Computed values

RbBa2PuO6 (#14) by r2SCAN meta-GGA => spontaneous magnetization 0.063 T
K4Sc3US8 (R-3m) by r2SCAN meta-GGA => spontaneous magnetization 0.091 T, P(EF) 91 %
YMg2Co9 (R-3m) by r2SCAN meta-GGA => spontaneous magnetization 1.02 T, P(EF) -54 %
Y4IrIn (#216) by r2SCAN meta-GGA => spontaneous magnetization 0.018 T, P(EF) -3 %
Sr5Ga3 (I4/mcm) by r2SCAN meta-GGA => spontaneous magnetization 0.022 T, P(EF) 46 %
CoNi8Cu2 (#12) by r2SCAN meta-GGA => spontaneous magnetization 0.72 T, P(EF) -67 %
Sc7Zr5 (#8) by r2SCAN meta-GGA => spontaneous magnetization 0.031 T, P(EF) 2 %
CaPu2B10O19 (#5) by r2SCAN meta-GGA => spontaneous magnetization 0.36 T